First-principles data

| crystal | symmetry | theory | states at the Fermi level [per eV per atom] |
|---|---|---|---|
| Ca₂PtSi₃ | Fmmm, #69 | r2SCAN meta-GGA | 0.33 |
| InZrS₂ | R3̄m, #166 | r2SCAN+rVV10 | 0.44 |
| PtCd4 | Im-3m | r2SCAN meta-GGA | 0.23 |
| BaPd₂Zn₂ | I4/mmm, #139 | r2SCAN meta-GGA | 0.33 |